## triclinic RaMnP₂O₇ (P1̄, No. 2)
r2SCAN+U results
ratio of bulk to shear moduli (K/G): 2.04
longitudinal wave speed cL: 4.33 km s⁻¹
shear wave velocity: 2.36 km s⁻¹
average sound velocity: 2.63 km s⁻¹
Debye temperature θD: 326 K
minimum lattice thermal conductivity: 0.87 W/(m·K)

## tetragonal MgIr₃Al₂ (P4/mmm, No. 123)
r2SCAN results
remark: metallic, and in good metals electrons carry most of the heat
ratio of bulk to shear moduli (K/G): 1.66
longitudinal wave speed cL: 5.39 km s⁻¹
shear wave velocity: 3.12 km s⁻¹
average sound velocity: 3.46 km s⁻¹
Debye temperature θD: 429 K
minimum lattice thermal conductivity: 1.1 W/(m·K)

## pseudowollastonite-type BaGeO3 (C2/c)
r2SCAN results
ratio of bulk to shear moduli (K/G): 2.10
longitudinal wave speed cL: 4.69 km s⁻¹
shear wave velocity: 2.53 km s⁻¹
average sound velocity: 2.83 km s⁻¹
Debye temperature θD: 320 K
minimum lattice thermal conductivity: 0.78 W/(m·K)

## triclinic Cu(AsF₆)₂ (P1̄, No. 2)
r2SCAN+rVV10 results
ratio of bulk to shear moduli (K/G): 1.70
longitudinal wave speed cL: 3.50 km s⁻¹
shear wave velocity: 2.01 km s⁻¹
average sound velocity: 2.23 km s⁻¹
Debye temperature θD: 292 K
minimum lattice thermal conductivity: 0.81 W/(m·K)

## tetragonal TiNbMn (I4mm, No. 107)
r2SCAN results
remark: metallic, and in good metals electrons carry most of the heat
ratio of bulk to shear moduli (K/G): 2.74
longitudinal wave speed cL: 6.04 km s⁻¹
shear wave velocity: 2.99 km s⁻¹
average sound velocity: 3.36 km s⁻¹
Debye temperature θD: 406 K
minimum lattice thermal conductivity: 1.1 W/(m·K)

## monoclinic YSnF₇ (P2₁/c, No. 14)
r2SCAN results
ratio of bulk to shear moduli (K/G): 1.46
longitudinal wave speed cL: 4.85 km s⁻¹
shear wave velocity: 2.90 km s⁻¹
average sound velocity: 3.21 km s⁻¹
Debye temperature θD: 392 K
minimum lattice thermal conductivity: 1.0 W/(m·K)

## cubic ordered Hf₀.₅Zr₀.₅Ta₂ (F4̄3m, No. 216)
r2SCAN results
remark: metallic, and in good metals electrons carry most of the heat
ratio of bulk to shear moduli (K/G): 7.22
longitudinal wave speed cL: 3.60 km s⁻¹
shear wave velocity: 1.23 km s⁻¹
average sound velocity: 1.40 km s⁻¹
Debye temperature θD: 153 K
minimum lattice thermal conductivity: 0.46 W/(m·K)

## monoclinic AgBO₂ (C2/c, No. 15)
r2SCAN+rVV10 results
ratio of bulk to shear moduli (K/G): 3.55
longitudinal wave speed cL: 4.96 km s⁻¹
shear wave velocity: 2.24 km s⁻¹
average sound velocity: 2.53 km s⁻¹
Debye temperature θD: 329 K
minimum lattice thermal conductivity: 1.0 W/(m·K)

## orthorhombic CrI₂ (Cmc2₁, No. 36)
r2SCAN+U+rVV10 results
ratio of bulk to shear moduli (K/G): 1.74
longitudinal wave speed cL: 2.48 km s⁻¹
shear wave velocity: 1.41 km s⁻¹
average sound velocity: 1.57 km s⁻¹
Debye temperature θD: 145 K
minimum lattice thermal conductivity: 0.28 W/(m·K)

## SrAu4Zn2 (I4/mmm)
r2SCAN results
remark: metallic, and in good metals electrons carry most of the heat
ratio of bulk to shear moduli (K/G): 4.73
longitudinal wave speed cL: 3.16 km s⁻¹
shear wave velocity: 1.28 km s⁻¹
average sound velocity: 1.45 km s⁻¹
Debye temperature θD: 162 K
minimum lattice thermal conductivity: 0.45 W/(m·K)

## triclinic CsK₂O (P1̄, No. 2)
r2SCAN+rVV10 results
remark: metallic, and in good metals electrons carry most of the heat
ratio of bulk to shear moduli (K/G): 2.68
longitudinal wave speed cL: 2.01 km s⁻¹
shear wave velocity: 1.00 km s⁻¹
average sound velocity: 1.13 km s⁻¹
Debye temperature θD: 96 K
minimum lattice thermal conductivity: 0.18 W/(m·K)

## orthorhombic Fe₅Rh₆Zn (Immm, No. 71)
r2SCAN results
remark: metallic, and in good metals electrons carry most of the heat
ratio of bulk to shear moduli (K/G): 2.15
longitudinal wave speed cL: 5.87 km s⁻¹
shear wave velocity: 3.15 km s⁻¹
average sound velocity: 3.51 km s⁻¹
Debye temperature θD: 440 K
minimum lattice thermal conductivity: 1.2 W/(m·K)